ordered CaIn0.75Al0.25 (P4/mmm, tetragonal); DFT (r2SCAN); ρλ along the worst axis 15.8 ×10⁻¹⁶ Ω m²
Cu3BaSi2 (C2/m, monoclinic); DFT (r2SCAN); ρλ along the worst axis 31.0 ×10⁻¹⁶ Ω m²
IrMnAsO6 (P-31c, trigonal); r²SCAN+U; ρλ along the worst axis 217 ×10⁻¹⁶ Ω m²; spin polarization P of the electric current 100 %
MnWV4 (P2/m, monoclinic); DFT (r2SCAN); ρλ along the worst axis 13.0 ×10⁻¹⁶ Ω m²
PtCa3Ba (I4mm, tetragonal); r²SCAN+rVV10; ρλ along the worst axis 93.0 ×10⁻¹⁶ Ω m²
AlCoLa (Pbcm, orthorhombic); DFT (r2SCAN); ρλ along the worst axis 57.5 ×10⁻¹⁶ Ω m²
Zr2Ag (I4/mmm); DFT (r2SCAN); ρλ along the worst axis 17.8 ×10⁻¹⁶ Ω m²
PtPd3Ba4 (Pmm2, orthorhombic); DFT (r2SCAN); ρλ along the worst axis 183 ×10⁻¹⁶ Ω m²
AuAgHf (P4/mmm, tetragonal); DFT (r2SCAN); ρλ along the worst axis 93.3 ×10⁻¹⁶ Ω m²; spin polarization P of the electric current -26 %
HfTi2Nb2 (P21/m); DFT (r2SCAN); ρλ along the worst axis 24.6 ×10⁻¹⁶ Ω m²
CaScB2O6 (R-3, rhombohedral); DFT (r2SCAN); ρλ along the worst axis 182 ×10⁻¹⁶ Ω m²; spin polarization P of the electric current -100 %
dihafnium sulfide (P6_3/mmc, hexagonal); DFT (r2SCAN); ρλ along the worst axis 26.4 ×10⁻¹⁶ Ω m²